First-principles data

Na4LiI5 (R-3m), neutral I vacancy (site 3 of 3), 30-atom cell; GGA-PBEsol (remark: doubtful: the moment doesn't fit the electron count, so bands are partly filled on this k-mesh); total spin magnetic moment of the cell 0.876 μ_B; largest local magnetic moment (spin contribution) 0.039 μ_B